According to r2SCAN shifted to the HSE06 gap with spin–orbit coupling, cesium rubidium neptunium sulfide (Cs<sub>3</sub>Rb<sub>2</sub>NpS<sub>6</sub>) (C2/m, monoclinic) has a computed onset energy in excess of the band gap E<sub>g</sub> of 0.01 eV, an optical absorption edge at 10 μm⁻¹ (direct transitions only) of 2.41 eV, an absorption coefficient at 589 nm from direct transitions of 0.76 per μm and an ideal PCE at 0.5 μm absorber thickness (direct transitions only) of 24.5 %.
At the r2SCAN+U+rVV10 shifted to the HSE06 gap level, In2VCl2F2 (C2/m) shows a computed onset energy in excess of the band gap E<sub>g</sub> of 0.10 eV, an optical absorption edge at 10 μm⁻¹ (direct transitions only) of 3.23 eV, an absorption coefficient at 589 nm from direct transitions of 2.1 per μm and an ideal PCE at 0.5 μm absorber thickness (direct transitions only) of 18.9 %.
At the r2SCAN+rVV10 shifted to the HSE06 gap level, gallium uranium bromide (GaUBr<sub>6</sub>) (C2/m, monoclinic) shows a computed onset energy in excess of the band gap E<sub>g</sub> of 0.03 eV, an optical absorption edge at 10 μm⁻¹ (direct transitions only) of 1.70 eV, an absorption coefficient at 589 nm from direct transitions of 22 per μm and an ideal PCE at 0.5 μm absorber thickness (direct transitions only) of 30.6 %.
According to r2SCAN shifted to the HSE06 gap, YCuW2O8 (P-1) has a computed onset energy in excess of the band gap E<sub>g</sub> of 0.21 eV, an optical absorption edge at 10 μm⁻¹ (direct transitions only) of 3.06 eV, an absorption coefficient at 589 nm from direct transitions of 0.00 per μm and an ideal PCE at 0.5 μm absorber thickness (direct transitions only) of 9.4 %.